Compound, Symmetry, Case, Method, Remark, Conduction-band effective mass [m0]
BaSe2S, Cc, -, r2SCAN+rVV10, -, 1.40
Al3GaIn2Sb6, P31m, -, TASK, -, 0.09
BiBaLi, P63/mmc, -, r2SCAN+rVV10, -, 0.38
C8H8BrNO2, P21, -, r2SCAN, -, 4.14
CuGdPbS3, Cmcm, -, r2SCAN, -, 1.00
CrAl2Li3O6, C2/m, -, r2SCAN+U, -, 16.00
CuCs4KO2Se, P4/mmm, -, PBEsol, -, 0.46
YRa2SbO6, Fm-3m, -, PBEsol, -, 0.35
CaSi4O4, I41/amd, -, LDA, -, 1.11
TiCdCu2S4, I-42m, -, LDA, -, 0.81
C13H11Br2N2Sb, Cm, "+2% biaxial strain parallel to (001), zero out-of-plane strain", PBEsol, doubtful, 3.67
CaAgPaS4, Imma, -, r2SCAN+rVV10, -, 4.70